r²SCAN run on Nb7Rh (R-3m) finished: volume-normalized absorption cross section of a small nanosphere in water (400–700 nm) = 12 μm²/μm³, volume-normalized absorption cross section of a small nanosphere in water (700–1350 nm) = 3.1 μm²/μm³
r²SCAN run on CaIn5 (Cmmm) finished: volume-normalized absorption cross section of a small nanosphere in water (400–700 nm) = 7.3 μm²/μm³, volume-normalized absorption cross section of a small nanosphere in water (700–1350 nm) = 1.7 μm²/μm³
r²SCAN run on MgZr3Co4 (No. 166) finished: volume-normalized absorption cross section of a small nanosphere in water (400–700 nm) = 10 μm²/μm³, volume-normalized absorption cross section of a small nanosphere in water (700–1350 nm) = 5.7 μm²/μm³
r²SCAN run on Nb6SnSb (No. 38) finished: volume-normalized absorption cross section of a small nanosphere in water (400–700 nm) = 11 μm²/μm³, volume-normalized absorption cross section of a small nanosphere in water (700–1350 nm) = 3.7 μm²/μm³
r²SCAN run on Y6Pd13Al4 (No. 229) finished: volume-normalized absorption cross section of a small nanosphere in water (400–700 nm) = 19 μm²/μm³, volume-normalized absorption cross section of a small nanosphere in water (700–1350 nm) = 5.7 μm²/μm³
r²SCAN run on Mo12NiSi3 (Pmmm) finished: volume-normalized absorption cross section of a small nanosphere in water (400–700 nm) = 8.7 μm²/μm³, volume-normalized absorption cross section of a small nanosphere in water (700–1350 nm) = 3.3 μm²/μm³
r²SCAN run on YFe5 (F-43m) finished: volume-normalized absorption cross section of a small nanosphere in water (400–700 nm) = 14 μm²/μm³, volume-normalized absorption cross section of a small nanosphere in water (700–1350 nm) = 3.5 μm²/μm³
r²SCAN run on LuNiGa (No. 62) finished: volume-normalized absorption cross section of a small nanosphere in water (400–700 nm) = 19 μm²/μm³, volume-normalized absorption cross section of a small nanosphere in water (700–1350 nm) = 5.7 μm²/μm³